Simulation summary

* CsIF2 (space group P63/mmc): r2SCAN meta-GGA theoretical E$_{g}$^dir (with SOC) 2.73 eV
* Y$_{4}$AgBiS$_{8}$ (space group #160): r²SCAN+rVV10 theoretical E$_{g}$^dir (with SOC) 2.19 eV